Within r²SCAN+rVV10 with HSE06 band edges, a nitrogen dopant on a tellurium site in HgGa4Sb4Te (R3m, #160) is found to have a trap level E_t − E_v (0/-) of 0.02 eV and a trap depth E_c − E_t (0/-) of 0.55 eV. VAsO2Br (P21/m, #11) was studied in r²SCAN+U, where its net magnetization equals 0.00 μ_B/atom. ZrCuGe (P4/nmm, #129) was studied in r2SCAN, where its electronic DOS in a window of about ±0.2 eV centered on the Fermi energy equals 0.370 states/eV per atom, its ħω_p (directional average) equals 4.600 eV, its in-plane Drude plasma frequency equals 4.732 eV, its intraband plasma energy for polarisation parallel to the c axis equals 4.324 eV, its direction-averaged ρλ equals 14.50 10⁻¹⁶ Ω m² and its in-plane ρλ product equals 14.42 10⁻¹⁶ Ω m². YMgPtAg (F-43m, #216) was studied in r2SCAN, where its electronic density of states N(E_F) with SO coupling equals 0.55 per eV per atom. Ta4Ru5Rh (C2/m, #12) was studied in r2SCAN, where its shear elastic modulus equals 118 GPa, its elastic modulus (E) equals 309 GPa, its Poisson's ratio equals 0.31, its calculated density equals 14.4 g/cm3, its bulk modulus equals 276 GPa and its universal anisotropy index A^U equals 0.20. In on AlGaAs2(110) was studied in r²SCAN with HSE06 band edges (remark: this method failed a lab check: a barrier's change between two contacts on one III–V crystal; this method failed a lab check: a barrier's change between two nitrides or other such compounds on Si or Ge), where its n-SBH equals 1.14 eV and its p-SBH equals 0.60 eV. Tc3Ru (P63/mmc, #194) was studied in r2SCAN, where its V/N equals 14.0 Å^3/atom. Hole-type charge carriers in MgCdZn2O4 (I-42m, #121) was studied in HSE06+SOC, where its Seebeck coefficient (1e+18 cm⁻³ doping, 300 K) equals 612 uV/K, its Seebeck coefficient (1e+19 cm⁻³ doping, 300 K) equals 416 uV/K, its Seebeck coefficient (1e+20 cm⁻³ doping, 300 K) equals 238 uV/K and its Seebeck coefficient (1e+21 cm⁻³ doping, 300 K) equals 117 uV/K. Within Boltzmann equation in r²SCAN+rVV10, with Sb's mass set to 31, Zn2Sn2SbP3 (C2, #5) (temperature: 300, mass of: Sb, mass: 31.0) is found to have a wave-like tunneling fraction of the lattice thermal conductivity at 300 K from the Boltzmann transport equation in r2SCAN with the mass of one element altered of 0.29 %, a four-phonon contribution to the total scattering rate of heat-carrying phonons at 300 K with one element's mass modified (BTE, r2SCAN) of 16.7 %, a mean free path above which phonons carry half of the heat at 300 K (Boltzmann transport equation, r²SCAN, altered mass for one element) of 366.5 nm, a r2SCAN phonon thermal conductivity in the a direction at 300 K from Boltzmann transport theory with one element's mass artificially altered of 28.84 W/(m K), a b-axis lattice thermal conductivity at 300 K (BTE, r2SCAN) with the atomic mass of one element changed of 26.04 W/(m K) and a phonon thermal conductivity in the c direction at 300 K from the BTE with r2SCAN force constants and one element assigned a different mass of 28.92 W/(m K). HfTi2Pd2 (I4/mmm, #139) was studied in r2SCAN, where its mean net atomic charge of Hf from Bader analysis equals 1.35 e and its mean net atomic charge of Pd from Bader analysis equals -1.40 e. A zinc dopant on a mercury site (next to 1 S and 3 Se) in Hg3SSe2 (Cm, #8) (1-in-18 replacement) was studied in MS-PBEl, where its calculated occupied-unoccupied gap equals 0.000 eV. Within r²SCAN+U+rVV10, CuClF (Pmmn, #59) is found to have a net magnetization of 0.00 μ_B/atom. A (001) slab of Au2Pd3Sn2 (C2/m, #12) (film thickness 13.0 Å) was studied in r²SCAN+SOC, where its WF equals 4.63 eV. Sc3Rh5B2 (P4/mbm, #127) was studied in r2SCAN, where its intraband plasma frequency Ω_p equals 3.7 eV, its v_F,rms equals 0.45 ×10⁶ m/s, its N_↑(E_F) + N_↓(E_F) equals 0.37 per eV per atom, its electron-phonon coupling strength equals 0.23, its electron–phonon transport coupling constant λ_tr equals 0.23 and its median phonon energy weighted by α_tr²F(ω)/ω equals 20 meV. A lanthanum dopant on a bismuth site in Bi2P4O13 (C2/c, #15) was studied in r²SCAN with HSE06 band edges (remark: further charges may be stable), where its full width at half maximum of the emission band at 300 K for electron capture at charge +1 equals 0.81 eV. Within r2SCAN, PdPt3Si4 (Pm, #6) is found to have an ω_p of 4.79 eV, an RMS Fermi velocity of 7.49 ×10⁵ m/s, a ρ_0 × λ of 16.8 ×10⁻¹⁶ Ω m², a minimum plasma energy ħω_p of 4.24 eV, a maximum plasma frequency of 5.18 eV and a product of resistivity and electron mean free path along the most favourable axis of 14.1 ×10⁻¹⁶ Ω m². C10H9Cl2HgN3 (P-1, #2) was studied in r²SCAN+rVV10, where its elastic modulus c45 equals -0.5 GPa, its elastic modulus c46 equals -2.2 GPa and its elastic modulus c56 equals 2.0 GPa. SrFeRuAs2 (I-4m2, #119) was studied in r2SCAN, where its ω_p equals 1.74 eV, its RMS Fermi velocity equals 3.51 ×10⁵ m/s, its ρ_0 × λ equals 59.9 ×10⁻¹⁶ Ω m², its minimum plasma energy ħω_p equals 1.61 eV, its maximum plasma frequency equals 1.81 eV and its product of resistivity and electron mean free path along the most favourable axis equals 52.1 ×10⁻¹⁶ Ω m². RbVN2 (Fd-3m) was studied in PBEsol+SOC, where its bulk modulus B_0 equals 111 GPa. Within r²SCAN+U, Sr3Ca5Mn8O24 (P4/mmm, #123) is found to have an electron effective mass in the ab plane of 0.57 m_0 and an effective mass of electrons along the crystallographic c axis of 0.37 m_0. Within PET-OMat-S+D3(BJ) (machine-learned potential), CaMg2S3 (P-3m1, #164) is found to have a G_VRH of 50.04 GPa, a VRH-averaged elastic modulus E of 122.9 GPa, an elastic tensor component C11 of 136.6 GPa, an elastic tensor component C12 of 43.68 GPa, an elastic tensor component C13 of 43.84 GPa and an elastic tensor component C33 of 141.9 GPa. Within r²SCAN+SOC, Ag2GeS3 (Imm2) (remark: The undoped crystal's own electrons and holes change the coefficient by 10 μV/K or more up to 10¹⁹ per cm³ at 300 K, up to 10²⁰ at 600 K and up to 10²⁰ at 900 K, and the second set's often at heavier doping and lower temperature too. Those values, of which some even have their sign reversed, hang on the gap, and on giving electrons and holes the same relaxation time. r2SCAN usually makes a gap too narrow. HSE06 gives these bands a gap of 0.80 eV) is found to have a σ_a/τ (undoped, 300 K) of 0.17 ×10¹⁸ per Ω m s, a σ_a/τ (undoped, 600 K) of 1.7 ×10¹⁸ per Ω m s, a σ_a/τ (undoped, 900 K) of 5.0 ×10¹⁸ per Ω m s, an intrinsic b-axis conductivity per unit relaxation time (σ_b/τ) at T = 300 K of 0.058 ×10¹⁸ per Ω m s, an intrinsic b-axis conductivity per unit relaxation time (σ_b/τ) at T = 600 K of 0.51 ×10¹⁸ per Ω m s and an intrinsic b-axis conductivity per unit relaxation time (σ_b/τ) at T = 900 K of 1.1 ×10¹⁸ per Ω m s. Within r²SCAN+rVV10, MnSeS (P3m1) (3 + 3 superlattice) is found to have a net magnetization of 1.00 μ_B/atom. Within r²SCAN+rVV10, P4/nmm SrHBr(001) on R3m InSe(0001) is found to have a W_sep of 0.174 J/m2, a shortest interatomic distance across the interface of 3.55 Å and an interfacial dipole of -0.153 eV. Ca2MgPd4Ga3 (P-4m2, #115) was studied in r2SCAN, where its abs. cross section per particle volume (small sphere in water, 400–700 nm) equals 31 μm²/μm³ and its abs. cross section per particle volume (small sphere in water, 700–1350 nm) equals 4.1 μm²/μm³. Within r²SCAN+rVV10, trigonal La2O2S(01-11) on top of rhombohedral RbHoSe2(10-11) is found to have a W_sep of 0.923 J/m2, a shortest interatomic distance across the interface of 2.21 Å and an interfacial dipole of 0.167 eV. Tm4RhIn (F-43m, #216) was studied in r2SCAN, where its abs. cross section per particle volume (small sphere in water, 400–700 nm) equals 15 μm²/μm³ and its abs. cross section per particle volume (small sphere in water, 700–1350 nm) equals 5.2 μm²/μm³. TiMoSi3C5 (P3m1, #156) ((0001) plane strained biaxially by -1%) was studied in r2SCAN, where its V/N equals 11.2 Å^3/atom. LaRh6Ga12 (R-3m, #166) was studied in r2SCAN, where its reflectivity for light of wavelength 450 nm equals 47 %, its reflectivity for light of wavelength 550 nm equals 50 %, its reflectivity for light of wavelength 633 nm equals 50 % and its reflectivity for light of wavelength 650 nm equals 50 %. Within r2SCAN, CaY7 (Fm-3m, #225) is found to have a largest on-site spin moment (sphere-integrated) of 0.62 μ_B. Nb5Co (Cmmm, #65) was studied in r2SCAN, where its hyperbolic window width equals 0.00 eV and its interband ε_2 averaged over 800–2500 nm equals 55. Within r2SCAN, Ca3NiZn2 (Pnma, #62) is found to have an average Bader volume per Ca atom of 16.9 Å^3, an average Bader volume per Ni atom of 26.3 Å^3 and an average Bader volume per Zn atom of 36.7 Å^3.